Calculated properties

formula & symmetry & method & result \\
\hline
Pd43Se6 & Cmm2, No. 35 & r²SCAN+rVV10, for its lowest face & surface energy 0.40 J m-2; Φ 4.80 eV \\
Mg2MnWO6 & P-1, No. 2 & r²SCAN+U, for its lowest face & surface energy 1.03 J m-2; ionization potential of the surface 4.88 eV \\